First-principles data

Formula	Space group	System	Functional	Remark	Result
Bi₂CoSnO₆	#14	-	r2SCAN+U	-	electron effective mass m_n* (density of states) 6.4 m_e; effective conduction band density of states (300 K) 4.1e+20 per cm³; separation between the lowest conduction band and the next one of the same spin 0.00 eV; effective mass of holes 5.7 m_e; density-of-states mass m_d* for holes 8.9 m_e; valence band effective density of states N_v at 300 K 6.6e+20 per cm³
Ag2GeS3	Imm2	holes	r2SCAN+SOC	The undoped crystal's own electrons and holes change the coefficient by 10 μV/K or more up to 10¹⁹ per cm³ at 300 K, up to 10²⁰ at 600 K and up to 10²⁰ at 900 K, and the second set's often at heavier doping and lower temperature too. Those values, of which some even have their sign reversed, hang on the gap, and on giving electrons and holes the same relaxation time. r2SCAN usually makes a gap too narrow. HSE06 gives these bands a gap of 0.80 eV	thermoelectric power (TEP) at 300 K with doping of 1e+18 per cubic centimetre 71 μV K⁻¹; thermoelectric power (TEP) at 300 K with doping of 1e+19 per cubic centimetre 348 μV K⁻¹; thermoelectric power (TEP) at 300 K with doping of 1e+20 per cubic centimetre 175 μV K⁻¹; thermoelectric power (TEP) at 300 K with doping of 1e+21 per cubic centimetre 33 μV K⁻¹
Sc₁₂Ni₆Al	#204	-	DFT-r2SCAN	-	compression modulus 82 GPa
kieserite-type MnSeO₄·H₂O	-	-	r2SCAN+U	-	theoretical E_g^dir 2.82 eV
AsSe₂	#5	-	r2SCAN+rVV10 and r2SCAN	-	peak electromechanical coupling k² of the shear thickness mode 19.2 %; highest e_31,f under substrate clamping 0.82 C m⁻²; highest figure of merit for piezoelectric energy harvesting 3.1 GPa
BaYCuSi3	Fmmm	-	DFT-r2SCAN	-	⟨V_Bader⟩(Ba) 24.6 Å^3; ⟨V_Bader⟩(Y) 17.7 Å^3; ⟨V_Bader⟩(Cu) 18.7 Å^3; ⟨V_Bader⟩(Si) 23.4 Å^3
Fe₄NiPd₃	#12	-	DFT-r2SCAN	-	local magnetic moment on Ni 0.85 Bohr magnetons
CdGaPS	#160	-	DFT-r2SCAN	-	mean atomic volume 22.5 Å³/atom
Ba₂FeSnO₆	#225	-	DFT-r2SCAN	-	magnetic Curie temperature 333 K; magnetic transition temperature from mean-field theory (MFT) 441 K; Curie–Weiss temperature 441 K; magnon bandwidth 85 meV
Ba₃Al₄O₉	#2	Si dopant on an Al site (Si_Al), 2i site, fractional coordinates 0.26, 0.72, 0.43, growth regime where this defect forms most readily	r2SCAN with HSE06 band edges	further charges may be stable	formation energy at the VBM for charge state +1 -3.15 eV; formation energy at the VBM for charge state -1 7.56 eV
Sc₈CN₃	#166	-	DFT-r2SCAN	-	CIE L* 66; redness (a*) 7; yellowness (b*) 17; chroma C* 19
CaNi₂O₄	#62	-	DFT-HSE06	-	theoretical bandgap energy 0.00 eV